DFT (r2SCAN) gives zinc gallate (ZnGa2O4) (Imma) an entropy of lattice vibrations at 50 K of 4.9 J/(mol K), an entropy of lattice vibrations at 100 K of 25.2 J/(mol K), an entropy of lattice vibrations at 200 K of 77.0 J/(mol K), an entropy of lattice vibrations at 298 K of 124.6 J/(mol K), an entropy of lattice vibrations at 600 K of 229.6 J/(mol K) and an entropy of lattice vibrations at 1000 K of 314.3 J/(mol K).
r2SCAN+U gives BaVF6 (barium vanadium fluoride) (P-1) an entropy of lattice vibrations at 50 K of 24.8 J/(mol K), an entropy of lattice vibrations at 100 K of 73.6 J/(mol K), an entropy of lattice vibrations at 200 K of 156.8 J/(mol K), an entropy of lattice vibrations at 298 K of 219.2 J/(mol K), an entropy of lattice vibrations at 600 K of 345.6 J/(mol K) and an entropy of lattice vibrations at 1000 K of 444.8 J/(mol K).
r2SCAN+U predicts that La7Mo7O30 (lanthanum molybdenum oxide) (R-3) has an entropy of lattice vibrations at 50 K of 75 J/(mol K), an entropy of lattice vibrations at 100 K of 255 J/(mol K), an entropy of lattice vibrations at 200 K of 625 J/(mol K), an entropy of lattice vibrations at 298 K of 928 J/(mol K), an entropy of lattice vibrations at 600 K of 1588 J/(mol K) and an entropy of lattice vibrations at 1000 K of 2121 J/(mol K).
r2SCAN+U predicts that As2 Ni1 O4 (P4_2/mbc) has an entropy of lattice vibrations at 50 K of 11.2 J/(mol K), an entropy of lattice vibrations at 100 K of 38.5 J/(mol K), an entropy of lattice vibrations at 200 K of 95.9 J/(mol K), an entropy of lattice vibrations at 298 K of 144.2 J/(mol K), an entropy of lattice vibrations at 600 K of 249.9 J/(mol K) and an entropy of lattice vibrations at 1000 K of 334.6 J/(mol K).
DFT (r2SCAN) gives Cu1 F2 O2 Sr2 (I4/mmm) an entropy of lattice vibrations at 50 K of 9.8 J/(mol K), an entropy of lattice vibrations at 100 K of 43.4 J/(mol K), an entropy of lattice vibrations at 200 K of 116.9 J/(mol K), an entropy of lattice vibrations at 298 K of 175.0 J/(mol K), an entropy of lattice vibrations at 600 K of 288.4 J/(mol K) and an entropy of lattice vibrations at 1000 K of 375.9 J/(mol K).
DFT (r2SCAN) predicts that Mg2B25 (magnesium boride) (P-4n2) has an entropy of lattice vibrations at 50 K of 3 J/(mol K), an entropy of lattice vibrations at 100 K of 16 J/(mol K), an entropy of lattice vibrations at 200 K of 81 J/(mol K), an entropy of lattice vibrations at 298 K of 178 J/(mol K), an entropy of lattice vibrations at 600 K of 486 J/(mol K) and an entropy of lattice vibrations at 1000 K of 783 J/(mol K).
DFT (r2SCAN) predicts that LiSmP4O12 (C2/c) has an entropy of lattice vibrations at 50 K of 18 J/(mol K), an entropy of lattice vibrations at 100 K of 68 J/(mol K), an entropy of lattice vibrations at 200 K of 180 J/(mol K), an entropy of lattice vibrations at 298 K of 279 J/(mol K), an entropy of lattice vibrations at 600 K of 511 J/(mol K) and an entropy of lattice vibrations at 1000 K of 716 J/(mol K).
DFT (r2SCAN) predicts that B2 ScCu (Pm-3m) has an entropy of lattice vibrations at 50 K of 8.8 J/(mol K), an entropy of lattice vibrations at 100 K of 27.0 J/(mol K), an entropy of lattice vibrations at 200 K of 55.0 J/(mol K), an entropy of lattice vibrations at 298 K of 73.6 J/(mol K), an entropy of lattice vibrations at 600 K of 107.6 J/(mol K) and an entropy of lattice vibrations at 1000 K of 132.8 J/(mol K).